DFT results

[r2SCAN+rVV10] RbMgSnTe3 (space group P21/m): EFG tensor eigenvalue V_zz for Rb = -2.17 ×10²¹ V/m², asymmetry parameter of the electric field gradient at Rb = 0.73, unsigned quadrupole coupling constant (QCC) of Rb = 7.00 MHz, frequency of the uppermost Rb NQR line = 3.80 MHz, EFG tensor eigenvalue V_zz for Mg = -0.35 ×10²¹ V/m², asymmetry parameter of the electric field gradient at Mg = 0.94
[r2SCAN meta-GGA] BaSeO3 (space group Pnma): EFG tensor eigenvalue V_zz for Ba = -6.57 ×10²¹ V/m², asymmetry parameter of the electric field gradient at Ba = 0.08, unsigned quadrupole coupling constant (QCC) of Ba = 37.5 MHz, frequency of the uppermost Ba NQR line = 18.8 MHz, EFG tensor eigenvalue V_zz for Se = -34.5 ×10²¹ V/m², asymmetry parameter of the electric field gradient at Se = 0.03
[r2SCAN+rVV10] Cd2Ge2As3P (space group C2): EFG tensor eigenvalue V_zz for P = -6.74 ×10²¹ V/m², asymmetry parameter of the electric field gradient at P = 0.81
[r2SCAN meta-GGA] Hf2TiPd2Al5 (space group P4/mbm): EFG tensor eigenvalue V_zz for Hf = -20.4 ×10²¹ V/m², asymmetry parameter of the electric field gradient at Hf = 0.97, unsigned quadrupole coupling constant (QCC) of Hf = 1660 MHz, frequency of the uppermost Hf NQR line = 320 MHz, EFG tensor eigenvalue V_zz for Ti = 1.08 ×10²¹ V/m², asymmetry parameter of the electric field gradient at Ti = 0.00
[r2SCAN meta-GGA] Sc4HfAg3 (space group P4/mmm): EFG tensor eigenvalue V_zz for Hf = 9.26 ×10²¹ V/m², asymmetry parameter of the electric field gradient at Hf = 0.00, unsigned quadrupole coupling constant (QCC) of Hf = 754 MHz, frequency of the uppermost Hf NQR line = 162 MHz
[r2SCAN meta-GGA] Ca2Pd3Au9 (space group C222): EFG tensor eigenvalue V_zz for Ca = 1.16 ×10²¹ V/m², asymmetry parameter of the electric field gradient at Ca = 0.02, unsigned quadrupole coupling constant (QCC) of Ca = 1.14 MHz, frequency of the uppermost Ca NQR line = 0.245 MHz
[r2SCAN meta-GGA] YTi2Ge2 (space group I4/mmm): EFG tensor eigenvalue V_zz for Y = -6.23 ×10²¹ V/m², asymmetry parameter of the electric field gradient at Y = 0.00, EFG tensor eigenvalue V_zz for Ti = 0.29 ×10²¹ V/m², asymmetry parameter of the electric field gradient at Ti = 0.00, unsigned quadrupole coupling constant (QCC) of Ti = 1.72 MHz, frequency of the uppermost Ti NQR line = 0.368 MHz
[r2SCAN+rVV10] TaSeS (space group P-3m1): EFG tensor eigenvalue V_zz for S = -2.60 ×10²¹ V/m², asymmetry parameter of the electric field gradient at S = 0.00, unsigned quadrupole coupling constant (QCC) of S = 4.37 MHz, frequency of the uppermost S NQR line = 2.18 MHz
[r2SCAN meta-GGA] BaGaSn (space group P3m1): EFG tensor eigenvalue V_zz for Ba = 1.84 ×10²¹ V/m², asymmetry parameter of the electric field gradient at Ba = 0.00, unsigned quadrupole coupling constant (QCC) of Ba = 10.5 MHz, frequency of the uppermost Ba NQR line = 5.26 MHz, EFG tensor eigenvalue V_zz for Ga = 0.95 ×10²¹ V/m², asymmetry parameter of the electric field gradient at Ga = 0.00
[r2SCAN meta-GGA] Nb2Pd4Au3 (space group C2/m): EFG tensor eigenvalue V_zz for Nb = -2.52 ×10²¹ V/m², asymmetry parameter of the electric field gradient at Nb = 0.59, unsigned quadrupole coupling constant (QCC) of Nb = 19.5 MHz, frequency of the uppermost Nb NQR line = 3.15 MHz
[r2SCAN meta-GGA] La5RuAg2 (space group Pbam): EFG tensor eigenvalue V_zz for Ru = 17.4 ×10²¹ V/m², asymmetry parameter of the electric field gradient at Ru = 0.24, unsigned quadrupole coupling constant (QCC) of Ru = 194 MHz, frequency of the uppermost Ru NQR line = 57.5 MHz, EFG tensor eigenvalue V_zz for Ag = 4.88 ×10²¹ V/m², asymmetry parameter of the electric field gradient at Ag = 0.92
[r2SCAN+rVV10] C10H16Cl4Se (space group C2/c): EFG tensor eigenvalue V_zz for Se = 43.5 ×10²¹ V/m², asymmetry parameter of the electric field gradient at Se = 0.77